AlInO3 (space group R3c) by MACE-MPA-0 (machine-learned potential) -> elastic constant C44 84.40 GPa, highest Γ-point phonon frequency of the simulation cell 649.8 cm-1, νH 0.269, polycrystalline longitudinal elastic wave velocity vl 6.954 km s⁻¹, vt (polycrystal) 3.909 km s⁻¹, elastic Debye temperature θD 590.3 K
Sn3Au2Pd3 (space group R-3m) by PET-OMAD-S (machine-learned potential) -> elastic constant C44 46.20 GPa, νH 0.398, polycrystalline longitudinal elastic wave velocity vl 3.474 km s⁻¹, vt (polycrystal) 1.430 km s⁻¹, elastic Debye temperature θD 183.4 K
CsIBr6 (space group R-3) by PET-MAD-S 1.6 (machine-learned potential) -> elastic constant C44 5.12 GPa, νH 0.272, polycrystalline longitudinal elastic wave velocity vl 1.985 km s⁻¹, vt (polycrystal) 1.110 km s⁻¹, elastic Debye temperature θD 110.5 K
ZrCaTeO6 (space group P312) by PET-MAD-S 1.6 (machine-learned potential) -> elastic constant C44 40.24 GPa, νH 0.288, polycrystalline longitudinal elastic wave velocity vl 5.934 km s⁻¹, vt (polycrystal) 3.236 km s⁻¹, elastic Debye temperature θD 448.6 K